DFT results

When rhombohedral Te$_{3}$Se$_{3}$ [R3, #146] is calculated with HSEsol, the net magnetisation per formula unit is 0.00 Bohr magnetons.